Calculations on Bi2O2S (No. 58) (element: O) with r2SCAN, harmonic yield an upper-to-lower edge frequency ratio of the lowest phonon band gap (r2SCAN, 1 if no gap) of 1, a zero-point energy (r2SCAN) of 39.8 meV atom⁻¹, a harmonic vibrational entropy at 298 K from r2SCAN of 166.0 J/(mol K), a lattice specific heat at 298 K in the harmonic approximation (r2SCAN) of 111.0 J/(mol K), a r2SCAN O-projected mean phonon frequency ⟨ω⟩ of 368 1/cm and an RMS displacement of O along one axis at 298 K (r2SCAN) of 0.098 Å.
Calculations on alpha-LiAlO2 (R-3m) (element: Li) with r2SCAN, harmonic yield an upper-to-lower edge frequency ratio of the lowest phonon band gap (r2SCAN, 1 if no gap) of 1, a zero-point energy (r2SCAN) of 85.3 meV atom⁻¹, a harmonic vibrational entropy at 298 K from r2SCAN of 46.0 J/(mol K), a r2SCAN Li-projected mean phonon frequency ⟨ω⟩ of 377 1/cm, an average force constant of the Li atoms from the r2SCAN meta-GGA of 63 N/m and an RMS displacement of Li along one axis at 0 K (r2SCAN) of 0.0836 Å. Experimentally, LiAlO2 (phase not stated) has a standard entropy of 53.3 J/(mol K) (298 K).
With r2SCAN, harmonic, we obtain for Sr4As2O (No. 139) an upper-to-lower edge frequency ratio of the lowest phonon band gap (r2SCAN, 1 if no gap) of 1.44, a zero-point energy (r2SCAN) of 25.9 meV atom⁻¹ and a harmonic vibrational entropy at 298 K from r2SCAN of 283.5 J/(mol K).
With r2SCAN+rVV10, harmonic, we obtain for Sn14Ag3Rb3Sb6 (No. 200) (element: Rb) an upper-to-lower edge frequency ratio of the lowest phonon band gap (r2SCAN, 1 if no gap) of 1, a zero-point energy (r2SCAN) of 18.8 meV atom⁻¹, a harmonic vibrational entropy at 298 K from r2SCAN of 1243 J/(mol K), a r2SCAN Rb-projected mean phonon frequency ⟨ω⟩ of 42 1/cm, an average force constant of the Rb atoms from the r2SCAN meta-GGA of 10 N/m and an RMS displacement of Rb along one axis at 0 K (r2SCAN) of 0.0718 Å.
With r2SCAN+rVV10, harmonic, we obtain for wurtzite MgS an upper-to-lower edge frequency ratio of the lowest phonon band gap (r2SCAN, 1 if no gap) of 1.07, a zero-point energy (r2SCAN) of 46.5 meV atom⁻¹ and a harmonic vibrational entropy at 298 K from r2SCAN of 50.2 J/(mol K). Experiment gives MgS (cubic, Fm-3m) a standard entropy of 50.3 J/(mol K) (298 K).
With r2SCAN, harmonic, we obtain for tolovkite (IrSbS) (P213) (element: Sb) an upper-to-lower edge frequency ratio of the lowest phonon band gap (r2SCAN, 1 if no gap) of 1.18, a zero-point energy (r2SCAN) of 39.5 meV atom⁻¹, a harmonic vibrational entropy at 298 K from r2SCAN of 84.3 J/(mol K), a r2SCAN Sb-projected mean phonon frequency ⟨ω⟩ of 178 1/cm, an average force constant of the Sb atoms from the r2SCAN meta-GGA of 253 N/m and an RMS displacement of Sb along one axis at 0 K (r2SCAN) of 0.03 Å.
Calculations on Pd2Ca2Li (No. 71) (element: Li) with r2SCAN, harmonic yield an upper-to-lower edge frequency ratio of the lowest phonon band gap (r2SCAN, 1 if no gap) of 1.3, a zero-point energy (r2SCAN) of 30.4 meV atom⁻¹, a harmonic vibrational entropy at 298 K from r2SCAN of 179.5 J/(mol K), a r2SCAN Li-projected mean phonon frequency ⟨ω⟩ of 326 1/cm, an average force constant of the Li atoms from the r2SCAN meta-GGA of 45 N/m and an RMS displacement of Li along one axis at 0 K (r2SCAN) of 0.0903 Å.
With r2SCAN, harmonic, we obtain for ZnPd2Ca2 (No. 71) (element: Zn) an upper-to-lower edge frequency ratio of the lowest phonon band gap (r2SCAN, 1 if no gap) of 1, a zero-point energy (r2SCAN) of 24.7 meV atom⁻¹, a harmonic vibrational entropy at 298 K from r2SCAN of 192.0 J/(mol K), a r2SCAN Zn-projected mean phonon frequency ⟨ω⟩ of 134 1/cm, an average force constant of the Zn atoms from the r2SCAN meta-GGA of 80 N/m and an RMS displacement of Zn along one axis at 0 K (r2SCAN) of 0.0485 Å.
With r2SCAN, harmonic, we obtain for Li3AlF6 (C2) an upper-to-lower edge frequency ratio of the lowest phonon band gap (r2SCAN, 1 if no gap) of 1, a zero-point energy (r2SCAN) of 64.7 meV atom⁻¹ and a harmonic vibrational entropy at 298 K from r2SCAN of 185 J/(mol K). Measurements on Li3AlF6 (rhomb) find a standard entropy of 187.9 J/(mol K) (298 K).
With r2SCAN+rVV10, harmonic, we obtain for Mg3LuTlS5 (No. 10) an upper-to-lower edge frequency ratio of the lowest phonon band gap (r2SCAN, 1 if no gap) of 1, a zero-point energy (r2SCAN) of 36.0 meV atom⁻¹ and a harmonic vibrational entropy at 298 K from r2SCAN of 316 J/(mol K).
With r2SCAN+rVV10, harmonic, we obtain for PdKRbP2 (No. 63) (element: Rb) an upper-to-lower edge frequency ratio of the lowest phonon band gap (r2SCAN, 1 if no gap) of 1.21, a zero-point energy (r2SCAN) of 29.8 meV atom⁻¹, a harmonic vibrational entropy at 298 K from r2SCAN of 191.5 J/(mol K), a r2SCAN Rb-projected mean phonon frequency ⟨ω⟩ of 65 1/cm, an average force constant of the Rb atoms from the r2SCAN meta-GGA of 23 N/m and an RMS displacement of Rb along one axis at 0 K (r2SCAN) of 0.0579 Å.
Calculations on cubic NiO with harmonic phonons (r2SCAN, with PBE+U's Born charges) yield an upper-to-lower edge frequency ratio of the lowest phonon band gap (r2SCAN, 1 if no gap) of 1, a zero-point energy (r2SCAN) of 58.8 meV atom⁻¹, a harmonic vibrational entropy at 298 K from r2SCAN of 37.8 J/(mol K) and a lattice specific heat at 298 K in the harmonic approximation (r2SCAN) of 40.6 J/(mol K). Experiment gives NiO (Fm-3m) a standard entropy of 9.08 cal/(mol K) (298.15 K, low-temperature calorimetry) and a heat capacity of 10.59 cal/(mol K) (298 K).
Calculations on Ga2O3 (No. 9) with r2SCAN, harmonic yield an upper-to-lower edge frequency ratio of the lowest phonon band gap (r2SCAN, 1 if no gap) of 1, a zero-point energy (r2SCAN) of 72.3 meV atom⁻¹ and a harmonic vibrational entropy at 298 K from r2SCAN of 87.0 J/(mol K). In the lab, Ga2O3 (C2/m) shows a standard entropy of 84.68 J/(mol K) (298 K).
With r2SCAN, harmonic, we obtain for LaPtIn4 (Cmcm) an upper-to-lower edge frequency ratio of the lowest phonon band gap (r2SCAN, 1 if no gap) of 1, a zero-point energy (r2SCAN) of 18.8 meV atom⁻¹ and a harmonic vibrational entropy at 298 K from r2SCAN of 272.4 J/(mol K).
Calculations on half-Heusler CoTiSb (element: Sb) with r2SCAN, harmonic yield an upper-to-lower edge frequency ratio of the lowest phonon band gap (r2SCAN, 1 if no gap) of 1.12, a zero-point energy (r2SCAN) of 39.2 meV atom⁻¹, a harmonic vibrational entropy at 298 K from r2SCAN of 81.9 J/(mol K), a lattice specific heat at 298 K in the harmonic approximation (r2SCAN) of 68.1 J/(mol K), a r2SCAN Sb-projected mean phonon frequency ⟨ω⟩ of 164 1/cm and an RMS displacement of Sb along one axis at 298 K (r2SCAN) of 0.061 Å.
With r2SCAN, harmonic, we obtain for PtLu (No. 221) an upper-to-lower edge frequency ratio of the lowest phonon band gap (r2SCAN, 1 if no gap) of 1, a zero-point energy (r2SCAN) of 15.3 meV atom⁻¹ and a harmonic vibrational entropy at 298 K from r2SCAN of 100.6 J/(mol K).